Computed values

| Formula | Symmetry | System | Functional | Distance from potassium to the furthest atom in its first coordination sphere [angstrom] | Dilatation ΔV/V [%] |
|---|---|---|---|---|---|
| monoclinic KLiSnS2 | C2/m | under an applied pressure of 1 GPa | HSE06 | 3.580 | -6.562 |